First-principles data

1. Na2LiTlCl6 [R3]: r2SCAN+rVV10 volume of the unit cell (hexagonal axes) 741.9 Å³, number of formula units Z 3, volume per atom 24.73 Å³